Simulation summary

crystal, space group, functional, result
CsDyZnS3, No. 63, r2SCAN+rVV10, Zn NQCC (absolute value) 13.8 MHz; highest-frequency Zn NQR line 4.15 MHz
Ca2NbVO6, P-1, r2SCAN+U, Nb NQCC (absolute value) 23.7 MHz; highest-frequency Nb NQR line 3.93 MHz; vanadium electric field gradient (Vzz) -8.43 ×10²¹ V/m²; vanadium electric field gradient (EFG) asymmetry parameter 0.07; V NQCC (absolute value) 10.6 MHz; highest-frequency V NQR line 2.27 MHz
Hf4Mn7Ge6, No. 229, r²SCAN, Ge NQCC (absolute value) 15.9 MHz; highest-frequency Ge NQR line 2.65 MHz
CsCuHgCl4, P21/m, r2SCAN+rVV10, Cu NQCC (absolute value) 45.4 MHz; highest-frequency Cu NQR line 23.5 MHz